Calculated properties

formula  symmetry  theory  result
V9Ir  C2/m  r²SCAN  hull distance 0.0 meV/atom; cohesive energy (E_coh) 5.17 eV atom⁻¹; electronic DOS g(EF) 1.15 per eV per atom; unenhanced Sommerfeld coefficient γ 27.1 mJ/(mol K²); mass density 8.17 g/cm3; formation enthalpy with spin-orbit coupling -0.252 eV atom⁻¹
GdPS  Pnma  r²SCAN  vibrational contribution to the entropy at 50 K 7.5 J/(mol K); vibrational contribution to the entropy at 100 K 26.4 J/(mol K); vibrational contribution to the entropy at 200 K 61.5 J/(mol K); vibrational contribution to the entropy at 298 K 87.3 J/(mol K); vibrational contribution to the entropy at 600 K 137.1 J/(mol K); vibrational contribution to the entropy at 1000 K 174.6 J/(mol K)